Simulation summary

ordered BeTe0.5S0.5 (space group I-42d, no. 122) / DFT (r2SCAN) / powder d_eff: 2.90 pm/V / largest nonlinear optical coefficient d with fundamental and second harmonic polarised in the same direction: 3.97 pm/V / Miller δ: 0.021 pm/V
barium iron phosphide (BaFeP) (space group P4/nmm, no. 129), V_Ba^0, 24-atom cell / DFT (r2SCAN) / density of states within about 0.4 eV of the Fermi energy: 0.754 states/eV per atom
NaUO2Br2 (space group Amm2) / r2SCAN+U / number of electrons in occupied 6d states per U atom: 1.6 / DOS-weighted average of E − E_VBM over occupied U 6d states: -3.39 eV / number of electrons in occupied 5f states per U atom: 2.6 / DOS-weighted average of E − E_VBM over occupied U 5f states: -1.39 eV / number of electrons in occupied 2p states per O atom: 4.5 / DOS-weighted average of E − E_VBM over occupied O 2p states: -2.85 eV
Fe-Co-Al compound FeCo3Al2 (space group P4/mmm, no. 123), +0.5% uniaxial strain along [001] / MACE-MPA-0 (machine-learned potential) / average volume per atom: 11.7 Å3/atom
copper indium gallium selenide (Cu3In2GaSe6) (space group C2, no. 5), Sn_In, site 2b at 0 0.75 0.5, in the growth that favours it most / r2SCAN with HSE06 band edges / energy of defect formation with the Fermi level at the gap centre: 0.23 eV
magnesium vanadium oxide (MgV2O4) (space group C2/c, no. 15) / r2SCAN+U / electron effective mass: 12.00 m_e
tantalum telluride (TaTe4) (space group P4/mcc, no. 124) / HSE06+SOC / undoped thermopower S at 300 K with relaxation time inversely proportional to the DOS: 5 μV/K / undoped thermopower S at 600 K with relaxation time inversely proportional to the DOS: 6 μV/K / undoped thermopower S at 900 K with relaxation time inversely proportional to the DOS: 7 μV/K
Fe3C(010) (Pnma) on Na3As(10-10) (P63/mmc) / r2SCAN+rVV10 (remark: this method failed a lab check: work of separation) / work per unit area to separate the interface into two free surfaces: 1.01 J/m2
barium platinum tin silicide (BaPtSn2Si) (space group I4mm, no. 107) / DFT (r2SCAN) / Ba 5d partial density of states at the Fermi level per eV per Ba atom: 0.20 / Pt 5d partial density of states at the Fermi level per eV per Pt atom: 0.19 / Sn 5s partial density of states at the Fermi level per eV per Sn atom: 0.054 / Sn 5p partial density of states at the Fermi level per eV per Sn atom: 0.26 / Si 3p partial density of states at the Fermi level per eV per Si atom: 0.36
strontium hafnium nitride (SrHf4N6) (space group Cmcm, no. 63) / r2SCAN+rVV10 / B0: 200 GPa
cobalt aluminum oxide (Co3AlO6) (space group R3, no. 146) / DD-r2SCANH / Eg^dir − Eg (DD-r2SCANH): 0.08 eV
NdNiAl4 (space group Cmcm) / DFT (r2SCAN) (remark: metallic, and in good metals electrons carry most of the heat) / B/G: 1.44 / longitudinal acoustic velocity: 6.11 km s⁻¹ / S-wave velocity VS: 3.67 km s⁻¹ / Debye velocity: 4.06 km s⁻¹ / Debye temperature (ΘD): 464 K / minimum lattice contribution to the thermal conductivity: 1.1 W/mK
Al3In3S8Si (space group P-1, no. 2) / r2SCAN+rVV10 / crystal density: 3.11 g/cm^3 / decomposition energy ΔEd (compound minus competing phases): 68 meV/atom / crystal binding energy relative to isolated atoms: 4.13 eV per atom
iridium palladium silicide (IrPdSi2) (space group Pmn21, no. 31) / PET-OMat-S (machine-learned potential) / Hill-averaged shear modulus GH: 86.04 GPa / Young's modulus (Voigt–Reuss–Hill average): 223.4 GPa / Poisson's ratio (Hill): 0.298 / longitudinal wave velocity of the polycrystalline aggregate: 5.475 km s⁻¹ / polycrystalline transverse sound velocity: 2.937 km s⁻¹ / θD from the mean sound velocity: 398.0 K
V-Co-Pd compound V6CoPd (space group Pm-3, no. 200) / DFT (r2SCAN) / density of states at the Fermi level: 0.97 per eV per atom
yttrium palladium antimonide (Y2PdSb2) (space group P63mc, no. 186) / r2SCAN+rVV10 / density of states at the Fermi level: 0.085 per eV per atom
MoO3 (space group P4/nmm), electrons / HSE06+SOC / Seebeck coefficient α for a doping density of 1e+18/cm³ at 300 K: -496 μV/K / Seebeck coefficient α for a doping density of 1e+19/cm³ at 300 K: -297 μV/K / Seebeck coefficient α for a doping density of 1e+20/cm³ at 300 K: -106 μV/K / Seebeck coefficient α for a doping density of 1e+21/cm³ at 300 K: -13 μV/K
CdHg3S3Te (space group R3m, no. 160) / hybrid DFT (HSE06) / calculated bandgap energy: 0.52 eV
Ge14Si19Se67 glass / r2SCAN with HSE06's shift (remark: a learned potential made the glass; this method failed a lab check: Tauc gap, between like materials) / calculated Tauc gap: 1.65 eV
Ba2S4Si (space group P21/m, no. 11), hole transport / HSE06+SOC / Seebeck coefficient α for a doping density of 1e+18/cm³ at 600 K: 691 μV/K / Seebeck coefficient α for a doping density of 1e+19/cm³ at 600 K: 493 μV/K / Seebeck coefficient α for a doping density of 1e+20/cm³ at 600 K: 296 μV/K / Seebeck coefficient α for a doping density of 1e+21/cm³ at 600 K: 117 μV/K
lithium nickel manganese oxide (LiNiMnO4) (space group Imma, no. 74) / r2SCAN+U / average volume per atom: 9.6 Å3/atom
magnesium nickel aluminum germanide (Mg3NiAl3Ge2) (space group P-62m, no. 189) / DFT (r2SCAN) / EFG Vzz (Mg): -0.72 ×10²¹ V/m² / Mg quadrupolar asymmetry parameter ηQ: 0.08 / magnitude of the Mg quadrupole coupling constant: 3.48 MHz / highest nuclear quadrupole resonance frequency of magnesium: 1.04 MHz / EFG Vzz (Ni): 3.74 ×10²¹ V/m² / Ni quadrupolar asymmetry parameter ηQ: 0.00
Ba-In-Ga-Sn compound Ba5In3Ga2Sn (space group P-6m2, no. 187) / DFT (r2SCAN) / Fermi-level DOS including spin-orbit effects: 0.29 per eV per atom
copper cobalt tin sulfide (CuCoSnS4) (space group Imma, no. 74), at 600 K / DFT (r2SCAN) / lattice component of thermal conductivity (κl): 3.5 W/mK / isotopically pure lattice thermal conductivity: 3.5 W/mK / κL at 100 nm grain size: 2.2 W/mK / lattice thermal diffusivity (D_lat): 1.6 mm²/s / constant-volume heat capacity: 2.25 MJ/(m³ K) / heat-capacity-weighted anharmonic phonon linewidth as a percentage of frequency: 3.8
F12K8MgO3TaTl3 (space group I4mm, no. 107) / DFT (r2SCAN) / average volume per atom: 17.9 Å3/atom
barium palladium oxide (BaPdO3) (space group P63mc, no. 186), (11-20)-oriented surface, 5.7 Å film / DFT (PBEsol) / calculated bandgap energy: 1.34 eV
Ce2I2P (space group P-3m1, no. 164) / r2SCAN+rVV10 / Fermi-level DOS including spin-orbit effects: 0.46 per eV per atom
YBiO3 (space group C2/c) / r2SCAN shifted to the HSE06 gap / direct absorption edge (α = 1 μm⁻¹): 4.42 eV / calculated optical absorption onset relative to Eg: 0.19 eV / direct absorption edge (α = 10 μm⁻¹): 4.75 eV / direct optical absorption coefficient α at λ = 589 nm: 0.00 per μm / ideal solar cell efficiency for a 0.5 μm thick absorber with direct absorption only: 0.0 %
Ti-Nb-Al compound TiNb2Al9 (space group Fmmm, no. 69), at 10 GPa / DFT (r2SCAN) / lowest ω_opt(Γ) (< 0 if imaginary): 140.2 cm-1
InGaP2(112) (P-4m2) [zincblende (110)] on ZnSnP2(110) (I-42d), lattice match 3 / r2SCAN+rVV10 / reversible work per unit area to separate the interface into two free surfaces: 1.85 J/m2 / shortest cross-interface distance d_min: 2.35 Å / interfacial dipole shift: -0.08 eV
Ca2AlSn (space group P21/m) / DFT (r2SCAN) / mean atoms-in-molecules (AIM) basin volume for Ca: 16.4 Å³ / mean atoms-in-molecules (AIM) basin volume for Al: 35.3 Å³ / mean atoms-in-molecules (AIM) basin volume for Sn: 49.3 Å³
barium indium iridium oxide (Ba4InIrO8) (space group Cmmm, no. 65) / DFT (r2SCAN) / mean net atomic charge of Ba from Bader analysis: 1.55 e / mean net atomic charge of In from Bader analysis: 1.93 e / mean net atomic charge of Ir from Bader analysis: 1.99 e / mean net atomic charge of O from Bader analysis: -1.27 e